DFT results

tetragonal Al$_{5}$As$_{3}$N$_{2}$ (space group I$\bar{4}$m2) by DFT-PBEsol => cell volume V (Z = 2) 334.9 Å³
tetragonal Br$_{2}$Fe$_{2}$OS$_{2}$Sr$_{2}$ (space group I4/mmm) by hybrid DFT (HSE06) => cell volume V 378.1 Å³, number of formula units Z 2
Mg2Ti2Au2AgZn (space group P-4m2) by HSEsol => cell volume V 131.2 Å³, number of atoms in the cell 8
Hf4Ni2AsP (space group P-1) by hybrid DFT (HSE06) => cell volume V 265.6 Å³, number of atoms in the cell 16
orthorhombic AlB$_{2}$GaN$_{4}$ (space group Amm2) by vdW-DF-cx => cell volume V 133.6 Å³, number of formula units Z 2
NaPb3 (space group P4/mmm) by DFT-PBEsol => cell volume V (Z = 1) 113.9 Å³
trigonal MgHfAl intermetallic (space group P3) by DFT (r2SCAN) => cell volume V 1416 Å³, number of atoms in the cell 72
triclinic Bi$_{8}$F$_{6}$Si (space group P1) by HSEsol => cell volume V (Z = 1) 367.0 Å³
ZrWS2 (space group Pmm2) by MACE-MPA-0 (machine-learned potential) => cell volume V (Z = 1) 63.76 Å³
BaTi2O5 (space group Pnma) by rigid-ion Morse (force field) => cell volume V 441.9 Å³, number of atoms in the cell 32
cubic sodium silver titanium sulfide (NaAg$_{3}$TiS$_{4}$) (space group P$\bar{4}$3m) by DFT (r2SCAN) => cell volume V (Z = 1) 218.6 Å³
monoclinic thallium telluride (Tl$_{2}$Te$_{3}$) (space group Cc) by PBE+D3 (remark: D3 may have made this false) => cell volume V (Z = 4) 716.4 Å³, volume per atom 35.82 Å³
rhombohedral Cl$_{4}$Cu$_{6}$S$_{3}$Se (space group R3) by MACE-MPA-0 (machine-learned potential) => cell volume V (hexagonal axes, Z = 3) 910.4 Å³
Al (space group Fm-3m) by DFT-PBEsol => cell volume V 64.71 Å³, number of atoms in the cell 4
MgCd3AsSe2I (space group P1) by DFT-PBEsol => cell volume V 237.7 Å³, number of formula units Z 1
tetragonal calcium copper tin sulfide (CaCu$_{2}$SnS$_{4}$) (space group I$\bar{4}$2m) by DFT (r2SCAN) => cell volume V 355.0 Å³, number of formula units Z 2
trigonal Ho$_{3}$Fe$_{2}$Ni intermetallic (space group P$\bar{3}$m1) by DFT-PBE => cell volume V 115.1 Å³, number of formula units Z 1
Cs2GeCl3Br (space group Fmm2) by DFT-PBEsol => cell volume V (Z = 4) 949.6 Å³
orthorhombic BeCu$_{2}$S$_{4}$Si (space group Ama2) by r2SCAN+D3(BJ) => cell volume V (32 atoms) 524.8 Å³, volume per atom 16.40 Å³
orthorhombic AsNbO$_{4}$ (space group Cmmm) by DFT-PBEsol => cell volume V 142.4 Å³, number of atoms in the cell 12, volume per atom 11.87 Å³
MoW3 (space group Ama2) by DFT (r2SCAN) => cell volume V 258.2 Å³, number of formula units Z 4
cubic ScRhNiZn intermetallic (space group F$\bar{4}$3m) by PET-OMat-S (machine-learned potential) => cell volume V 232.1 Å³, number of atoms in the cell 16, volume per atom 14.50 Å³
tetragonal Sc$_{6}$CoNi$_{2}$ intermetallic (space group I4/mcm) by DFT (r2SCAN) => cell volume V 681.1 Å³, number of atoms in the cell 36, volume per atom 18.92 Å³
rhombohedral Cd$_{3}$Mg$_{2}$STe$_{4}$ (space group R3m) by DFT (r2SCAN) => cell volume V (hexagonal axes) 971.8 Å³, number of formula units Z 3
monoclinic niobium platinum selenide (NbPtSe$_{4}$) (space group P2/m) by PBE+D3(BJ) => cell volume V 128.2 Å³, number of atoms in the cell 6
orthorhombic zirconium titanium selenide (Zr$_{3}$TiSe$_{8}$) (space group Cmmm) by GFN1-xTB (tight binding) => cell volume V 585.1 Å³, number of formula units Z 2
Ti2Pt3Zn2 (space group R-3m) by r2SCAN+SOC => cell volume V (hexagonal axes) 337.4 Å³, number of formula units Z 3, volume per atom 16.07 Å³
SrVO3 (space group P21/m) by DFT-PBEsol => cell volume V 148.9 Å³, number of formula units Z 2, volume per atom 14.89 Å³
monoclinic indium gallium arsenide (InGa$_{3}$As$_{4}$) (space group Pm) by DFT (r2SCAN) => cell volume V 193.0 Å³, number of formula units Z 1
orthorhombic Na$_{2}$Li intermetallic (space group Cmcm) by DFT (r2SCAN) => cell volume V 385.4 Å³, number of formula units Z 4, volume per atom 32.12 Å³
tetragonal BaFIPbTe (space group P4/nmm) by optB86b-vdW => cell volume V 318.9 Å³, number of atoms in the cell 10
tetragonal thallium bismuth titanium oxide (TlBiTi$_{2}$O$_{6}$) (space group P4/mmm) by r2SCAN+rVV10 => cell volume V 151.0 Å³, number of formula units Z 1